| crystal | symmetry | functional | result | measured |
|---|---|---|---|---|
| Ba2Cl2Se | No. 139 | r2SCAN, of the electrons alone | linear birefringence 0.048; index of refraction (n) 2.117 | - |
| AlGeP | No. 44 | HSE06, of the electrons alone, at long wavelengths | linear birefringence 0.119; index of refraction (n) 3.130 | - |
| CuKSe | No. 194 | r2SCAN, of the electrons alone, at long wavelengths | linear birefringence 0.895 | - |
| BaO6PbZr2 | No. 146 | HSE06, of the electrons alone, at long wavelengths | linear birefringence 0.035; index of refraction (n) 2.170 | - |
| Ag2GaBSe4 | I-4 | r2SCAN, of the electrons alone, at long wavelengths | linear birefringence 0.073; index of refraction (n) 2.824 | - |
| GaKSi | No. 194 | r2SCAN, of the electrons alone, at long wavelengths | linear birefringence 2.157; index of refraction (n) 3.797 | - |
| MgIn2Te4 | I-4 | r2SCAN, of the electrons alone, at long wavelengths | linear birefringence 0.032; index of refraction (n) 2.747 | - |
| HgNb2O6 | No. 12 | r2SCAN, of the electrons alone | linear birefringence 0.092; index of refraction (n) 2.191 | - |
| BLiO5U | No. 1 | r2SCAN, of the electrons alone, at long wavelengths | linear birefringence 0.273; index of refraction (n) 1.959 | - |
| zinc-blende BP | No. 216 | HSE06, of the electrons alone, at long wavelengths | linear birefringence 0.000; index of refraction (n) 2.890 | refractive index = 3.251 (at 500 nm, 298 K) |
| O2P | No. 43 | HSE06, of the electrons alone, at long wavelengths | linear birefringence 0.090; index of refraction (n) 1.568 | - |
| AgBiK2 | No. 63 | r2SCAN, of the electrons alone, at long wavelengths | linear birefringence 0.584; index of refraction (n) 2.745 | - |
| CaCd2P2 | No. 164 | r2SCAN, of the electrons alone, at long wavelengths | linear birefringence 0.054; index of refraction (n) 3.144 | - |
| O3Sn2 | No. 31 | r2SCAN, of the electrons alone | linear birefringence 0.358; index of refraction (n) 2.369 | - |
| Na4P2Zn | No. 166 | r2SCAN, of the electrons alone, at long wavelengths | linear birefringence 0.409; index of refraction (n) 2.236 | - |
| Rb3Ca2Cl7 | I4/mmm | r2SCAN, of the electrons alone, at long wavelengths | linear birefringence 0.000; index of refraction (n) 1.567 | - |